Simulation summary

Li2C2O4 (P21/c), positive charge carriers (holes); HSE06 with spin–orbit coupling; Seebeck coefficient S at T = 900 K and doping concentration 1e+18 cm⁻³: 870 μV/K; Seebeck coefficient S at T = 900 K and doping concentration 1e+19 cm⁻³: 671 μV/K; Seebeck coefficient S at T = 900 K and doping concentration 1e+20 cm⁻³: 473 μV/K; Seebeck coefficient S at T = 900 K and doping concentration 1e+21 cm⁻³: 273 μV/K
AlVO4 (P63mc), positive charge carriers (holes); r2SCAN with spin–orbit coupling; Seebeck coefficient S at T = 900 K and doping concentration 1e+18 cm⁻³: 858 μV/K; Seebeck coefficient S at T = 900 K and doping concentration 1e+19 cm⁻³: 660 μV/K; Seebeck coefficient S at T = 900 K and doping concentration 1e+20 cm⁻³: 461 μV/K; Seebeck coefficient S at T = 900 K and doping concentration 1e+21 cm⁻³: 262 μV/K
Zn4SeS3 (R3m), holes; HSE06 with spin–orbit coupling; Seebeck coefficient S at T = 900 K and doping concentration 1e+18 cm⁻³: 592 μV/K; Seebeck coefficient S at T = 900 K and doping concentration 1e+19 cm⁻³: 395 μV/K; Seebeck coefficient S at T = 900 K and doping concentration 1e+20 cm⁻³: 211 μV/K; Seebeck coefficient S at T = 900 K and doping concentration 1e+21 cm⁻³: 85 μV/K
Ge3Si13 (P1), electrons; HSE06 with spin–orbit coupling; Seebeck coefficient S at T = 900 K and doping concentration 1e+18 cm⁻³: -618 μV/K; Seebeck coefficient S at T = 900 K and doping concentration 1e+19 cm⁻³: -447 μV/K; Seebeck coefficient S at T = 900 K and doping concentration 1e+20 cm⁻³: -254 μV/K; Seebeck coefficient S at T = 900 K and doping concentration 1e+21 cm⁻³: -97 μV/K
orthorhombic LaInO3 (Pnma), electron transport; r2SCAN with spin–orbit coupling; Seebeck coefficient S at T = 900 K and doping concentration 1e+18 cm⁻³: -542 μV/K; Seebeck coefficient S at T = 900 K and doping concentration 1e+19 cm⁻³: -346 μV/K; Seebeck coefficient S at T = 900 K and doping concentration 1e+20 cm⁻³: -162 μV/K
SrCrO4 (P21/c), electron transport; HSE06 with spin–orbit coupling (remark: The electrons are so heavy that they may hop rather than move in bands, which the calculation assumes); Seebeck coefficient S at T = 900 K and doping concentration 1e+18 cm⁻³: -878 μV/K; Seebeck coefficient S at T = 900 K and doping concentration 1e+19 cm⁻³: -680 μV/K; Seebeck coefficient S at T = 900 K and doping concentration 1e+20 cm⁻³: -482 μV/K; Seebeck coefficient S at T = 900 K and doping concentration 1e+21 cm⁻³: -282 μV/K
Cd8Te7Se (F-43m), holes; r2SCAN with spin–orbit coupling (remark: The undoped crystal's own electrons and holes change the coefficient by 10 μV/K or more up to 10¹⁸ per cm³ at 900 K, and the second set's often at heavier doping and lower temperature too. Those values hang on the gap, and on giving electrons and holes the same relaxation time. r2SCAN usually makes a gap too narrow. HSE06 gives these bands a gap of 1.12 eV); Seebeck coefficient S at T = 900 K and doping concentration 1e+18 cm⁻³: 476 μV/K; Seebeck coefficient S at T = 900 K and doping concentration 1e+19 cm⁻³: 426 μV/K; Seebeck coefficient S at T = 900 K and doping concentration 1e+20 cm⁻³: 236 μV/K; Seebeck coefficient S at T = 900 K and doping concentration 1e+21 cm⁻³: 81 μV/K
reidite-type HfSiO4, electron transport; HSE06 with spin–orbit coupling; Seebeck coefficient S at T = 900 K and doping concentration 1e+18 cm⁻³: -864 μV/K; Seebeck coefficient S at T = 900 K and doping concentration 1e+19 cm⁻³: -665 μV/K; Seebeck coefficient S at T = 900 K and doping concentration 1e+20 cm⁻³: -467 μV/K; Seebeck coefficient S at T = 900 K and doping concentration 1e+21 cm⁻³: -268 μV/K
HgCd3Se4 (P-43m), holes; r2SCAN with spin–orbit coupling (remark: The undoped crystal's own electrons and holes change the coefficient by 10 μV/K or more up to 10¹⁸ per cm³ at 600 K and up to 10¹⁹ at 900 K, and the second set's often at heavier doping and lower temperature too. Those values, of which some even have their sign reversed, hang on the gap, and on giving electrons and holes the same relaxation time. r2SCAN usually makes a gap too narrow. HSE06 gives these bands a gap of 0.94 eV); Seebeck coefficient S at T = 900 K and doping concentration 1e+18 cm⁻³: -108 μV/K; Seebeck coefficient S at T = 900 K and doping concentration 1e+19 cm⁻³: 417 μV/K; Seebeck coefficient S at T = 900 K and doping concentration 1e+20 cm⁻³: 289 μV/K; Seebeck coefficient S at T = 900 K and doping concentration 1e+21 cm⁻³: 138 μV/K
BiSeI (Pnma), electrons; HSE06 with spin–orbit coupling; Seebeck coefficient S at T = 900 K and doping concentration 1e+18 cm⁻³: -654 μV/K; Seebeck coefficient S at T = 900 K and doping concentration 1e+19 cm⁻³: -459 μV/K; Seebeck coefficient S at T = 900 K and doping concentration 1e+20 cm⁻³: -260 μV/K; Seebeck coefficient S at T = 900 K and doping concentration 1e+21 cm⁻³: -68 μV/K
NaBC6H3F5 (P21), holes; r2SCAN with spin–orbit coupling; Seebeck coefficient S at T = 900 K and doping concentration 1e+18 cm⁻³: 820 μV/K; Seebeck coefficient S at T = 900 K and doping concentration 1e+19 cm⁻³: 621 μV/K; Seebeck coefficient S at T = 900 K and doping concentration 1e+20 cm⁻³: 423 μV/K; Seebeck coefficient S at T = 900 K and doping concentration 1e+21 cm⁻³: 223 μV/K
La3Si3Cl2 (C2/m), positive charge carriers (holes); HSE06 with spin–orbit coupling; Seebeck coefficient S at T = 900 K and doping concentration 1e+18 cm⁻³: -22 μV/K; Seebeck coefficient S at T = 900 K and doping concentration 1e+19 cm⁻³: -22 μV/K; Seebeck coefficient S at T = 900 K and doping concentration 1e+20 cm⁻³: -22 μV/K; Seebeck coefficient S at T = 900 K and doping concentration 1e+21 cm⁻³: -31 μV/K